- VAg5O4F2 in Amm2, p-type conduction: r2SCAN + SOC (remark: The undoped crystal's own electrons and holes change the coefficient by 10 μV/K or more up to 10¹⁹ per cm³ at 900 K, and the second set's often at heavier doping and lower temperature too. Those values hang on the gap, and on giving electrons and holes the same relaxation time. r2SCAN usually makes a gap too narrow. HSE06 gives these bands a gap of 1.97 eV) S at carrier concentration 1e+18 cm⁻³ and T = 300 K 685 μV K⁻¹, S at carrier concentration 1e+19 cm⁻³ and T = 300 K 486 μV K⁻¹, S at carrier concentration 1e+20 cm⁻³ and T = 300 K 288 μV K⁻¹, S at carrier concentration 1e+21 cm⁻³ and T = 300 K 96 μV K⁻¹
- InZn2SbO6 in R3, p-type conduction: HSE06 + SOC S at carrier concentration 1e+18 cm⁻³ and T = 300 K 789 μV K⁻¹, S at carrier concentration 1e+19 cm⁻³ and T = 300 K 590 μV K⁻¹, S at carrier concentration 1e+20 cm⁻³ and T = 300 K 393 μV K⁻¹, S at carrier concentration 1e+21 cm⁻³ and T = 300 K 200 μV K⁻¹
- HfTe5 in Cmcm, electrons: r2SCAN + SOC (remark: The undoped crystal's own electrons and holes change the coefficient by 10 μV/K or more up to 10¹⁹ per cm³ at 300 K, up to 10²⁰ at 600 K and up to 10²⁰ at 900 K, and the second set's often at heavier doping and lower temperature too. Those values hang on the gap, and on giving electrons and holes the same relaxation time. r2SCAN can close a real gap. HSE06 gives these bands a gap of 0.06 eV) S at carrier concentration 1e+18 cm⁻³ and T = 300 K -90 μV K⁻¹, S at carrier concentration 1e+19 cm⁻³ and T = 300 K -200 μV K⁻¹, S at carrier concentration 1e+20 cm⁻³ and T = 300 K -194 μV K⁻¹, S at carrier concentration 1e+21 cm⁻³ and T = 300 K -60 μV K⁻¹
- Be2RbP3O10 in C2/c, free carriers (electrons): r2SCAN + SOC S at carrier concentration 1e+18 cm⁻³ and T = 300 K -415 μV K⁻¹, S at carrier concentration 1e+19 cm⁻³ and T = 300 K -223 μV K⁻¹, S at carrier concentration 1e+20 cm⁻³ and T = 300 K -74 μV K⁻¹
- Ga2TeS2 in I4_1md, p-type conduction: HSE06 + SOC S at carrier concentration 1e+18 cm⁻³ and T = 300 K 521 μV K⁻¹, S at carrier concentration 1e+19 cm⁻³ and T = 300 K 334 μV K⁻¹, S at carrier concentration 1e+20 cm⁻³ and T = 300 K 204 μV K⁻¹, S at carrier concentration 1e+21 cm⁻³ and T = 300 K 121 μV K⁻¹
- PtHg4 intermetallic in Im-3m, free carriers (electrons): r2SCAN + SOC (remark: The undoped crystal's own electrons and holes change the coefficient by 10 μV/K or more up to 10²¹ per cm³ at 300 K, up to 10²¹ at 600 K and up to 10²¹ at 900 K, and the second set's often at heavier doping and lower temperature too. Those values, of which some even have their sign reversed, hang on the overlap, and on giving electrons and holes the same relaxation time. HSE06 gives these bands no gap) S at carrier concentration 1e+18 cm⁻³ and T = 300 K 18 μV K⁻¹, S at carrier concentration 1e+19 cm⁻³ and T = 300 K 18 μV K⁻¹, S at carrier concentration 1e+20 cm⁻³ and T = 300 K 19 μV K⁻¹, S at carrier concentration 1e+21 cm⁻³ and T = 300 K 17 μV K⁻¹
- magnesium mercury cadmium sulfide (MgHgCd2S4) in I-42m, free carriers (electrons): HSE06 + SOC S at carrier concentration 1e+18 cm⁻³ and T = 300 K -288 μV K⁻¹, S at carrier concentration 1e+19 cm⁻³ and T = 300 K -116 μV K⁻¹, S at carrier concentration 1e+20 cm⁻³ and T = 300 K -31 μV K⁻¹
- lanthanum bismuth oxide (La4Bi2O9) in P1, free carriers (electrons): HSE06 + SOC S at carrier concentration 1e+18 cm⁻³ and T = 300 K -546 μV K⁻¹, S at carrier concentration 1e+19 cm⁻³ and T = 300 K -349 μV K⁻¹, S at carrier concentration 1e+20 cm⁻³ and T = 300 K -169 μV K⁻¹, S at carrier concentration 1e+21 cm⁻³ and T = 300 K -46 μV K⁻¹